Simulation summary

According to r2SCAN, Sc₂Fe₅AlB₂ (space group P4/mbm, No. 127) has a plasma frequency ωp of 3.31 eV, a root mean square (RMS) electron velocity on the Fermi surface of 3.25 ×10⁵ m/s, an interconnect figure of merit ρλ of 17.0 ×10⁻¹⁶ Ω m², a ħω_p,min of 2.55 eV, a maximum plasma energy ħω_p of 4.44 eV and a product of resistivity and electron mean free path along the most favourable axis of 10.5 ×10⁻¹⁶ Ω m².
At the r2SCAN level, ScNiAl₃ (space group Pnma, No. 62) shows a plasma frequency ωp of 3.54 eV, a root mean square (RMS) electron velocity on the Fermi surface of 4.16 ×10⁵ m/s, an interconnect figure of merit ρλ of 17.5 ×10⁻¹⁶ Ω m², a ħω_p,min of 2.19 eV, a maximum plasma energy ħω_p of 4.94 eV and a product of resistivity and electron mean free path along the most favourable axis of 9.25 ×10⁻¹⁶ Ω m².
At the r2SCAN level, Nb₅GaGe₂ (space group I4/mcm, No. 140) shows a plasma frequency ωp of 2.48 eV, a root mean square (RMS) electron velocity on the Fermi surface of 3.87 ×10⁵ m/s, an interconnect figure of merit ρλ of 32.5 ×10⁻¹⁶ Ω m², a ħω_p,min of 2.47 eV, a maximum plasma energy ħω_p of 2.48 eV and a product of resistivity and electron mean free path along the most favourable axis of 32.3 ×10⁻¹⁶ Ω m².
At the r2SCAN level, CaCuSb (space group P6₃/mmc, No. 194) shows a plasma frequency ωp of 0.39 eV, a root mean square (RMS) electron velocity on the Fermi surface of 2.75 ×10⁵ m/s, a ħω_p,min of 0.23 eV, a maximum plasma energy ħω_p of 0.44 eV and a product of resistivity and electron mean free path along the most favourable axis of 897 ×10⁻¹⁶ Ω m².
At the r2SCAN level, Sr₃Pd₆Sb₅ (space group Pmmn, No. 59) shows a plasma frequency ωp of 2.95 eV, a root mean square (RMS) electron velocity on the Fermi surface of 4.46 ×10⁵ m/s, an interconnect figure of merit ρλ of 26.9 ×10⁻¹⁶ Ω m², a ħω_p,min of 1.67 eV, a maximum plasma energy ħω_p of 4.33 eV and a product of resistivity and electron mean free path along the most favourable axis of 13.2 ×10⁻¹⁶ Ω m².
At the r2SCAN level, MgPd₈Au₂ (space group C2/m, No. 12) shows a plasma frequency ωp of 4.21 eV, a root mean square (RMS) electron velocity on the Fermi surface of 3.31 ×10⁵ m/s, an interconnect figure of merit ρλ of 12.2 ×10⁻¹⁶ Ω m², a ħω_p,min of 3.71 eV, a maximum plasma energy ħω_p of 4.64 eV and a product of resistivity and electron mean free path along the most favourable axis of 11.3 ×10⁻¹⁶ Ω m².
At the r2SCAN level, TiMo₄Al (space group C2/m, No. 12) shows a plasma frequency ωp of 4.29 eV, a root mean square (RMS) electron velocity on the Fermi surface of 3.80 ×10⁵ m/s, an interconnect figure of merit ρλ of 10.7 ×10⁻¹⁶ Ω m², a ħω_p,min of 3.41 eV, a maximum plasma energy ħω_p of 4.91 eV and a product of resistivity and electron mean free path along the most favourable axis of 8.45 ×10⁻¹⁶ Ω m².
According to r2SCAN, PuRh₃ (space group Pm3̄m, No. 221) has a plasma frequency ωp of 5.53 eV, a root mean square (RMS) electron velocity on the Fermi surface of 4.90 ×10⁵ m/s and an interconnect figure of merit ρλ of 8.20 ×10⁻¹⁶ Ω m².